Calculated properties

## orthorhombic HfW₃B₄ [Pmm2]
HISS results
calculated bandgap: 0.00 eV

## C9H8CuN4O3 [P-1]
r2SCAN+rVV10 results
elastic stiffness constant C24: 14.8 GPa
elastic stiffness constant C25: -1.1 GPa
elastic stiffness constant C26: 1.5 GPa
elastic stiffness constant C34: 14.0 GPa
elastic stiffness constant C35: -4.8 GPa
elastic stiffness constant C36: -2.0 GPa

## LaCu2Ag [Cmcm]
DFT-r2SCAN results
Im ε_inter at ħω = 3 eV: 9.1
Im ε_inter at ħω = 5 eV: 5.4

## tetragonal Cs₂AgCuBr₆ [I4/mmm], (100) face, 14.8 Å thick layer
DFT-HSE06 results
calculated lowest direct bandgap: 1.103 eV

## monoclinic TlMg₂In₂Cl₇ [C2/m]
r2SCAN+rVV10 shifted to the HSE06 gap results
optical absorption edge at 1 μm⁻¹ (direct transitions only): 4.06 eV
calculated offset of the absorption onset above the band gap: 0.06 eV
optical absorption edge at 10 μm⁻¹ (direct transitions only): 4.37 eV
absorption coefficient at 589 nm from direct transitions: 0.00 per μm
maximum theoretical PV efficiency for a 0.5-micrometer-thick absorber (direct absorption only): 0.0 %

## Li2MgNb4O8 [P2/m]
DD-r2SCANH with spin-orbit coupling results
difference between the lowest direct and fundamental band gaps (E_dir − Eg) in DD-r2SCANH: 0.05 eV

## Rb3DyV2O8 [P-3m1]
r2SCAN shifted to the HSE06 gap results
remark: 4f levels left out
optical absorption edge at 1 μm⁻¹ (direct transitions only): 5.10 eV
calculated offset of the absorption onset above the band gap: 0.13 eV
optical absorption edge at 10 μm⁻¹ (direct transitions only): 5.39 eV
absorption coefficient at 589 nm from direct transitions: 0.00 per μm
maximum theoretical PV efficiency for a 0.5-micrometer-thick absorber (direct absorption only): 0.0 %

## monoclinic YCO [C2/m]
DFT-HSE06 results
calculated bandgap: 4.45 eV

## trigonal ordered Mg₀.₂Zn₀.₈Te [P3m1]
r2SCAN's bands fitted to HSE06's (with spin-orbit coupling) results
band gap used in the calculation (HSE06 with spin-orbit coupling): 1.99 eV

## tetragonal ThAgPO [P4/nmm], n-type carriers
HSE06 + SOC results
S (600 K, doping 1e+18 cm⁻³): -268 μV K⁻¹
S (600 K, doping 1e+19 cm⁻³): -202 μV K⁻¹
S (600 K, doping 1e+20 cm⁻³): -72 μV K⁻¹

## trigonal MnSnTeO₆ [P321]
r2SCAN+U shifted to the HSE06 gap results
calculated offset of the absorption onset above the band gap: 1.06 eV
optical absorption edge at 10 μm⁻¹ (direct transitions only): 4.33 eV
absorption coefficient at 589 nm from direct transitions: 0.0068 per μm
maximum theoretical PV efficiency for a 0.5-micrometer-thick absorber (direct absorption only): 5.2 %

## rhombohedral boron subphosphide [R-3m], temperature: 300 K
DFT-r2SCAN results
cubic force at classical thermal amplitudes (% of harmonic): 12
four-phonon percentage of the total scattering rate of heat-carrying phonons: 1
off-diagonal contribution to lattice thermal conductivity in percent: 0.00

## monoclinic Rb₂CaThO₄ [P2/m]
r2SCAN+rVV10 results
formation enthalpy: -2.90 eV/atom

## monoclinic calcium nitride [C2/m]
DFT-r2SCAN results
Ca-projected mean phonon frequency: 210 cm-1
N-projected mean phonon frequency: 347 cm-1

## Tl2BiNpO6 [Fm-3m]
r2SCAN shifted to the HSE06 gap + SOC results
long-wavelength refractive index: 2.65
optical permittivity ε_opt: 7.05
RI at 589 nm: 2.41
optical absorption edge at 1 μm⁻¹ (direct transitions only): 1.85 eV
calculated offset of the absorption onset above the band gap: 0.07 eV
optical absorption edge at 10 μm⁻¹ (direct transitions only): 1.91 eV

## triclinic C₁₄H₁₃NO₆ [P-1]
r2SCAN+rVV10 results
energy above the convex hull: 211 meV atom⁻¹
crystal binding energy relative to isolated atoms: 5.09 eV/atom
mass per unit volume: 1.61 g/cm3

## rhombohedral La₆CoRh [R-3]
DFT-r2SCAN results
interband ε2 averaged over 800–2500 nm: 42

## orthorhombic PbSnSeS [Pmm2]
DFT (LDA) results
remark: without LO-TO splitting
highest optical phonon frequency at Γ: 203 cm-1

## X2-Y2SiO5 [C2/c], Pm on Y's site, site 8f at 0.04 0.24 0.47, in the growth that favours it most
r2SCAN with HSE06 band edges results
remark: further charges may be stable
E_f(q = 0, EF = E_VBM): -0.04 eV

## monoclinic Bi₂Te₂Se [P2₁/m], mobile holes (h⁺)
HSE06 + SOC results
S (300 K, doping 1e+19 cm⁻³): 367 μV K⁻¹
S (300 K, doping 1e+20 cm⁻³): 212 μV K⁻¹
S (300 K, doping 1e+21 cm⁻³): 47 μV K⁻¹

## orthorhombic ScNiIrZn [Pmmm]
DFT-r2SCAN results
n(Zn 3d) per atom summed over filled states: 9.9
normalized first moment of the occupied Zn 3d projected density of states about EF: -7.46 eV

## CaSi(BO3)2 [R-3], N on O's site
r2SCAN with HSE06 band edges results
full width at half maximum of the emission band at room temperature for electron capture at charge 0: 0.89 eV

## Fd-3m ZnGa2O4(100) on F-43m SiC(100), fit 2
r2SCAN+rVV10 results
shortest interatomic distance across the interface: 1.75 Å
interfacial dipole energy: -1.58 eV

## Sc2MgAu [P4/mmm]
DFT-r2SCAN results
volume-normalized absorption cross section of a small nanosphere in water (400–700 nm): 25 μm²/μm³
volume-normalized absorption cross section of a small nanosphere in water (700–1350 nm): 7.3 μm²/μm³

## tetragonal AgCuZnSiTe₄ [I-4]
DFT-HSE06 results
calculated Eg (direct): 0.99 eV

## hexagonal ScAgIn [P6₃/mmc]
DFT-r2SCAN results
shear modulus: 41.1 GPa
modulus of elasticity in tension: 106 GPa
Poisson ratio (ν): 0.29
mass per unit volume: 7.16 g/cm3
bulk modulus under hydrostatic loading: 79.4 GPa
universal elastic anisotropy index: 0.27

## rhombohedral Ba₆Ga₅N [R-3c]
DFT-r2SCAN results
DOS at EF: 0.55 per eV per atom

## orthorhombic Pd₅Pt₄Zn [Pmmm]
DFT-r2SCAN results
average Pd Bader charge: 0.03 e
average Pt Bader charge: -0.18 e
average Zn Bader charge: 0.56 e

## CaLuAgS3 [C2/m]
DFT-HSE06 results
calculated bandgap: 1.66 eV

## cubic Li₆MgI₈ [Fm-3m]
DFT-HSE06 results
calculated bandgap: 4.49 eV

## monoclinic MgCo₃(P₂O₇)₂ [P2₁/c]
r2SCAN+U results
hole effective mass along [001]: 27 m₀

## orpiment (As2S3) [P21/c], electrons
r2SCAN + SOC results
S (600 K, doping 1e+18 cm⁻³): -714 μV K⁻¹
S (600 K, doping 1e+19 cm⁻³): -515 μV K⁻¹
S (600 K, doping 1e+20 cm⁻³): -318 μV K⁻¹
S (600 K, doping 1e+21 cm⁻³): -126 μV K⁻¹